We ran revTPSS on AuSe [C2/m] and found that its conventional cell volume (Z = 4) is 186.4 Å³.

When BiSbP₂Te₆ [Cm] is calculated with r2SCAN+D3(BJ), the unit cell volume is 617.8 Å³, the number of atoms in the cell is 20 and the volume per atom is 30.89 Å³.

When Bi₂Cd₃ [Pn-3m] is calculated with PET-OMat-S (machine-learned potential), the volume of the conventional unit cell (10 atoms) is 351.9 Å³.

When ScAgS2 [R-3m] is calculated with PBEsol, the unit cell volume (hexagonal axes) is 266.8 Å³, the number of atoms in the cell is 12 and the volume per atom is 22.23 Å³.

When LiPdGa2 [Fm-3m] is calculated with PBE, the cell volume (16 atoms) is 236.7 Å³.

We ran SevenNet-l3i5 (machine-learned potential) on AuZn [P63/mmc] and found that its unit cell volume (4 atoms) is 77.29 Å³.

When ScSI [Pmmn] is calculated with r2SCAN+D4, the unit-cell volume (Z = 2) is 179.8 Å³ and the volume per atom is 29.96 Å³.

When L12 Fe3Pt [Pm-3m] is calculated with AM05, the cell volume (Z = 1) is 49.32 Å³ and the volume per atom is 12.33 Å³.

When InCuPt₂ [P4/mmm] is calculated with r2SCAN, the cell volume (4 atoms) is 61.64 Å³.

When Ru₂LaSrSi₂ [P4mm] is calculated with HSE06, the volume of the conventional unit cell (Z = 1) is 136.6 Å³ and the volume per atom is 22.77 Å³.

When HfScCoNi [Amm2] is calculated with PBEsol, the unit cell volume is 123.9 Å³ and the number of formula units Z is 2.

When AlRu₄Ti₅ [P4/mmm] is calculated with PBEsol, the unit cell volume is 144.3 Å³ and the number of formula units Z is 1.

When Sc2Zr17Cu6Ga3Si25S4 [Amm2] is calculated with r2SCAN, the unit cell volume is 1892 Å³, the number of formula units Z is 2 and the volume per atom is 16.60 Å³.

When GeZr₂O₆ [C222] is calculated with SevenNet-0 (machine-learned potential), the unit cell volume (Z = 2) is 416.6 Å³.

We ran WC on ZrGe₂N₄ [R3m] and found that its unit-cell volume (hexagonal axes) is 487.5 Å³, its number of formula units Z is 6 and its volume per atom is 11.61 Å³.

When FeNb₂B₂ [Cmmm] is calculated with r2SCAN, the volume of the conventional unit cell is 115.3 Å³ and the number of atoms in the cell is 10.

When Pd₆Ge₂As [P-62m] is calculated with r2SCAN, the unit cell volume is 136.5 Å³, the number of atoms in the cell is 9 and the volume per atom is 15.17 Å³.

When zinc-blende CuBr is calculated with PBEsol, the cell volume V (Z = 4) is 173.7 Å³ and the volume per atom is 21.72 Å³.

We ran EAM (force field) on Co7Cu3 [Amm2] and found that its cell volume V is 226.7 Å³ and its number of formula units Z is 2.

When PtZrSi [F-43m] is calculated with PBE, the conventional cell volume (Z = 4) is 229.9 Å³ and the volume per atom is 19.16 Å³.

We ran r2SCAN+rVV10 on Ba2ZnIn7 [P-4m2] and found that its cell volume V is 285.0 Å³, its number of formula units Z is 1 and its volume per atom is 28.50 Å³.

We ran HSEsol on L12-ordered Pt₃Cr and found that its unit-cell volume is 58.04 Å³ and its number of formula units Z is 1.

When Zn3InGaO6 [R3m] is calculated with PBE, the volume of the conventional unit cell (hexagonal axes) is 406.0 Å³ and the number of atoms in the cell is 33.

When MoRuCo4 [F-43m] is calculated with PET-OMat-S (machine-learned potential), the cell volume V (24 atoms) is 287.5 Å³ and the volume per atom is 11.98 Å³.